First-principles data

Crystal  Space group  System  Functional  Remark  Result
Mg2Co3Si  P63/mmc  -  r2SCAN meta-GGA  -  interband ε2 (3 eV) 12; interband ε2 (5 eV) 8.5
film of SrS(100) [Fm-3m] on Si3Ge(210) [P-4m2] [diamond structure (310)]  -  -  r2SCAN+rVV10 with HSE06 band edges  -  valence offset (film less substrate) -1.70 eV; conduction offset (film less substrate) 0.896 eV
MgScRhO4  Imma  -  r2SCAN meta-GGA  -  distance to the next valence band 0.17 eV
Zn3Lu4Ga  P4/mmm  -  PET-OMAD-S (machine-learned potential)  -  volume 20.2 Å³/atom
InxGa1−xP (x = 0.25)/GaAs1−xPx (x = 0.375) heterostructure, coherently strained to (001)-oriented GaAs  -  -  HSE06 + SOC  -  electron barrier from the first layer into the second -0.049 eV; hole barrier from the first layer into the second -0.264 eV; calculated first layer's gap 1.919 eV; calculated second layer's gap 1.605 eV
TaMn4Ru  F-43m  (111) plane strained biaxially by -2%  r2SCAN meta-GGA  -  volume 11.9 Å³/atom
Pu2TeCl2  R-3m  -  r2SCAN+rVV10  -  formation energy -1.88 eV/atom
CuTiCoS4  Fd-3m  random mixed crystal  r2SCAN meta-GGA  -  mixing energy 13.7 meV/atom; interaction parameter 0.192 eV per shared site; net spin moment 0.00 μB/atom; density 4.31 g/cm³; volume above Vegard's law 0.8 %
WSn3S2Se6  P3m1  -  HSE06 hybrid DFT  -  calculated band gap 0.00 eV
ZnPd3  P63/mmc  -  HSE06 hybrid DFT  -  volume 14.7 Å³/atom
Pd5ZnS  P4/mmm  -  r2SCAN meta-GGA  -  permittivity at 633 nm (ε1) -9.3; permittivity at 633 nm (ε2) 22
rhombohedral BiFeO3  R3c  -  r2SCAN+U  -  formation energy -1.53 eV/atom
Re2O7(110) slab  Cmc21  -  r2SCAN meta-GGA  perhaps lowered by a distortion  surface energy 0.09 J/m2
FeNbF6  P-1  (01-1) surface, ending in F over 2 F  r2SCAN+U  -  filled surface states above valence top 0.19 eV; tensile surface stress averaged over directions 0.0 N/m
LaZn3P3  Pnma  -  r2SCAN meta-GGA  -  mean Bader basin volume (La) 21.4 Å³; mean Bader basin volume (Zn) 13.7 Å³; mean Bader basin volume (P) 24.8 Å³
La2Si2O7  C2/m  electron transport  HSE06 + SOC  -  Seebeck coefficient at 900 K (doping 1e+18 per cm³) -590 μV/K; Seebeck coefficient at 900 K (doping 1e+19 per cm³) -394 μV/K; Seebeck coefficient at 900 K (doping 1e+20 per cm³) -214 μV/K; Seebeck coefficient at 900 K (doping 1e+21 per cm³) -133 μV/K